DFT results

Q: What does r²SCAN shifted to the HSE06 gap give for orthorhombic Gd3O7Os in No. 38?
A: The calculated onset above band gap is 0.31 eV, the onset of direct absorption at 10 per μm is 2.92 eV, the direct absorption at 589 nm is 0.00 per μm and the efficiency of an ideal solar cell 0.5 μm thick by direct absorption is 8.5 %.

Task: estimate the r²SCAN+U shifted to the HSE06 gap result for monoclinic MoO4VZn in No. 15.
Answer: calculated onset above band gap 0.50 eV, onset of direct absorption at 10 per μm 2.78 eV, direct absorption at 589 nm 0.00 per μm and efficiency of an ideal solar cell 0.5 μm thick by direct absorption 9.2 %

Task: estimate the r²SCAN shifted to the HSE06 gap result for rhombohedral Li3S8VY3 in No. 166.
Answer: calculated onset above band gap 0.05 eV, onset of direct absorption at 10 per μm 2.36 eV, direct absorption at 589 nm 8.5 per μm and efficiency of an ideal solar cell 0.5 μm thick by direct absorption 28.1 %

Q: What does r²SCAN shifted to the HSE06 gap give for monoclinic N4Na2NpPa in No. 10?
A: The calculated onset above band gap is 0.23 eV, the onset of direct absorption at 10 per μm is 2.52 eV, the direct absorption at 589 nm is 0.00 per μm and the efficiency of an ideal solar cell 0.5 μm thick by direct absorption is 10.8 %.

Q: What does r²SCAN shifted to the HSE06 gap give for monoclinic NiRuSe4 in No. 14?
A: The calculated onset above band gap is 0.27 eV, the onset of direct absorption at 10 per μm is 1.72 eV, the direct absorption at 589 nm is 23 per μm and the efficiency of an ideal solar cell 0.5 μm thick by direct absorption is 21.0 %.

Task: estimate the r²SCAN+rVV10 shifted to the HSE06 gap result for monoclinic Cs4I13OsPr6 in No. 12 (remark: 4f levels left out).
Answer: calculated onset above band gap 0.14 eV, onset of direct absorption at 10 per μm 0.65 eV, direct absorption at 589 nm 4.8 per μm and efficiency of an ideal solar cell 0.5 μm thick by direct absorption 6.3 %

Q: What does r²SCAN+U shifted to the HSE06 gap give for CaLaCrMoO6 in Pc?
A: The calculated onset above band gap is 0.18 eV, the onset of direct absorption at 10 per μm is 1.95 eV, the direct absorption at 589 nm is 10 per μm and the efficiency of an ideal solar cell 0.5 μm thick by direct absorption is 18.1 %.

Q: What does r²SCAN shifted to the HSE06 gap+SOC give for orthorhombic Na8PoSb2 in No. 71?
A: The calculated onset above band gap is 0.19 eV, the onset of direct absorption at 10 per μm is 2.22 eV, the direct absorption at 589 nm is 9.2 per μm and the efficiency of an ideal solar cell 0.5 μm thick by direct absorption is 20.6 %.

Q: What does r²SCAN shifted to the HSE06 gap give for rhombohedral B2CaNbO6 in No. 148?
A: The calculated onset above band gap is 0.11 eV, the onset of direct absorption at 10 per μm is 2.22 eV, the direct absorption at 589 nm is 0.00 per μm and the efficiency of an ideal solar cell 0.5 μm thick by direct absorption is 9.3 %.

Task: estimate the r²SCAN+rVV10 shifted to the HSE06 gap result for tetragonal AuCs5O2Po in No. 123.
Answer: calculated onset above band gap 0.53 eV, onset of direct absorption at 10 per μm 3.30 eV, direct absorption at 589 nm 0.00 per μm and efficiency of an ideal solar cell 0.5 μm thick by direct absorption 6.5 %

Task: estimate the r²SCAN+rVV10 shifted to the HSE06 gap result for monoclinic Ga2GeSe6 in No. 15.
Answer: calculated onset above band gap 0.09 eV, onset of direct absorption at 10 per μm 2.82 eV, direct absorption at 589 nm 0.00 per μm and efficiency of an ideal solar cell 0.5 μm thick by direct absorption 13.3 %

Q: What does r²SCAN+U shifted to the HSE06 gap give for SnW3(PO4)6 in P1?
A: The calculated onset above band gap is 0.02 eV, the onset of direct absorption at 10 per μm is 3.91 eV, the direct absorption at 589 nm is 1.7 per μm and the efficiency of an ideal solar cell 0.5 μm thick by direct absorption is 23.1 %.

Q: What does r²SCAN+rVV10 shifted to the HSE06 gap give for monoclinic Ac2Cs3PmTe6 in No. 12 (remark: 4f levels left out)?
A: The calculated onset above band gap is 0.45 eV, the onset of direct absorption at 10 per μm is 2.89 eV, the direct absorption at 589 nm is 0.00 per μm and the efficiency of an ideal solar cell 0.5 μm thick by direct absorption is 6.5 %.

Q: What does r²SCAN+rVV10 shifted to the HSE06 gap give for monoclinic Ag2Se4Tl2U in No. 12?
A: The calculated onset above band gap is 0.09 eV, the onset of direct absorption at 10 per μm is 2.67 eV, the direct absorption at 589 nm is 2.1 per μm and the efficiency of an ideal solar cell 0.5 μm thick by direct absorption is 22.6 %.

Task: estimate the r²SCAN shifted to the HSE06 gap result for LaCuSnS3 in Pnma.
Answer: calculated onset above band gap 0.04 eV, onset of direct absorption at 10 per μm 2.43 eV, direct absorption at 589 nm 3.5 per μm and efficiency of an ideal solar cell 0.5 μm thick by direct absorption 30.0 %